First-principles data

r2SCAN predicts that Y6As2PS3 (No. 12) has an ε_2^inter(3 eV) of 5.4 and an ε_2^inter(5 eV) of 7.4.
r2SCAN predicts that La2ZnSi3 (No. 69) has an ε_2^inter(3 eV) of 15 and an ε_2^inter(5 eV) of 8.1.
r2SCAN predicts that Ti3NbRh2 (P4/mmm) has an ε_2^inter(0.5 eV) of 86, an ε_2^inter(0.75 eV) of 60, an ε_2^inter(1 eV) of 56, an ε_2^inter(1.25 eV) of 41, an ε_2^inter(1.5 eV) of 33 and an ε_2^inter(2 eV) of 19.
r2SCAN+rVV10 predicts that Sn5SbTe4 (No. 87) has an ε_2^inter(3 eV) of 12 and an ε_2^inter(5 eV) of 2.2.
r2SCAN predicts that HfTcSn (No. 139) has an ε_2^inter(3 eV) of 22 and an ε_2^inter(5 eV) of 13.
r2SCAN gives Hf6InAl (No. 123) an ε_2^inter(0.5 eV) of 63, an ε_2^inter(0.75 eV) of 54, an ε_2^inter(1 eV) of 53, an ε_2^inter(1.25 eV) of 44, an ε_2^inter(1.5 eV) of 30 and an ε_2^inter(2 eV) of 27.
r2SCAN gives LuPtAl (No. 62) an ε_2^inter(3 eV) of 13 and an ε_2^inter(5 eV) of 6.4.
r2SCAN gives Sc8AsSe4S3 (No. 166) an ε_2^inter(0.5 eV) of 33, an ε_2^inter(0.75 eV) of 10, an ε_2^inter(1 eV) of 13, an ε_2^inter(1.25 eV) of 19, an ε_2^inter(1.5 eV) of 10 and an ε_2^inter(2 eV) of 4.4.
r2SCAN gives VW2Cr (No. 225) an ε_2^inter(0.5 eV) of 59, an ε_2^inter(0.75 eV) of 39, an ε_2^inter(1 eV) of 42, an ε_2^inter(1.25 eV) of 40, an ε_2^inter(1.5 eV) of 29 and an ε_2^inter(2 eV) of 27.
r2SCAN gives Rh5AgGa4 (No. 123) an ε_2^inter(0.5 eV) of 43, an ε_2^inter(0.75 eV) of 28, an ε_2^inter(1 eV) of 27, an ε_2^inter(1.25 eV) of 27, an ε_2^inter(1.5 eV) of 22 and an ε_2^inter(2 eV) of 16.
r2SCAN+rVV10 gives Ba2Zn2I (No. 166) an ε_2^inter(3 eV) of 4.5 and an ε_2^inter(5 eV) of 4.6.
r2SCAN+rVV10 predicts that TiIrSe4 (No. 12) has an ε_2^inter(3 eV) of 11 and an ε_2^inter(5 eV) of 7.2.
r2SCAN gives HfCuGe (No. 62) an ε_2^inter(0.5 eV) of 37, an ε_2^inter(0.75 eV) of 32, an ε_2^inter(1 eV) of 27, an ε_2^inter(1.25 eV) of 22, an ε_2^inter(1.5 eV) of 19 and an ε_2^inter(2 eV) of 19.
r2SCAN predicts that β1-PdZn has an ε_2^inter(3 eV) of 8.1 and an ε_2^inter(5 eV) of 7.1.
r2SCAN predicts that Ta4Nb3Ni6 (No. 166) has an ε_2^inter(0.5 eV) of 128, an ε_2^inter(0.75 eV) of 97, an ε_2^inter(1 eV) of 60, an ε_2^inter(1.25 eV) of 44, an ε_2^inter(1.5 eV) of 34 and an ε_2^inter(2 eV) of 23.
r2SCAN gives ScMgNi2 (No. 225) an ε_2^inter(0.5 eV) of 42, an ε_2^inter(0.75 eV) of 16, an ε_2^inter(1 eV) of 13, an ε_2^inter(1.25 eV) of 7.7, an ε_2^inter(1.5 eV) of 7.3 and an ε_2^inter(2 eV) of 7.8.
r2SCAN predicts that Ba2MgAg4Ga3 (No. 115) has an ε_2^inter(0.5 eV) of 84, an ε_2^inter(0.75 eV) of 45, an ε_2^inter(1 eV) of 36, an ε_2^inter(1.25 eV) of 24, an ε_2^inter(1.5 eV) of 21 and an ε_2^inter(2 eV) of 13.
r2SCAN predicts that Ag2Au9Sn (No. 123) has an ε_2^inter(3 eV) of 7.9 and an ε_2^inter(5 eV) of 4.8.
r2SCAN gives Ba3Ru(CN)3 (No. 176) an ε_2^inter(0.5 eV) of 0.01, an ε_2^inter(0.75 eV) of 0.13, an ε_2^inter(1 eV) of 0.57, an ε_2^inter(1.25 eV) of 1.2, an ε_2^inter(1.5 eV) of 2.7 and an ε_2^inter(2 eV) of 5.3.
r2SCAN predicts that ZrNiB4 (No. 65) has an ε_2^inter(0.5 eV) of 64, an ε_2^inter(0.75 eV) of 40, an ε_2^inter(1 eV) of 30, an ε_2^inter(1.25 eV) of 24, an ε_2^inter(1.5 eV) of 19 and an ε_2^inter(2 eV) of 16.
r2SCAN predicts that HfTaSnC (No. 164) has an ε_2^inter(0.5 eV) of 44, an ε_2^inter(0.75 eV) of 38, an ε_2^inter(1 eV) of 34, an ε_2^inter(1.25 eV) of 26, an ε_2^inter(1.5 eV) of 24 and an ε_2^inter(2 eV) of 16.
r2SCAN gives Ti8C2N3 (No. 12) an ε_2^inter(3 eV) of 12 and an ε_2^inter(5 eV) of 8.2.
r2SCAN predicts that YPt2Zn3 (Immm) has an ε_2^inter(3 eV) of 11 and an ε_2^inter(5 eV) of 5.9.
r2SCAN predicts that TmZnGa (No. 194) has an ε_2^inter(0.5 eV) of 136, an ε_2^inter(0.75 eV) of 37, an ε_2^inter(1 eV) of 17, an ε_2^inter(1.25 eV) of 20, an ε_2^inter(1.5 eV) of 23 and an ε_2^inter(2 eV) of 13.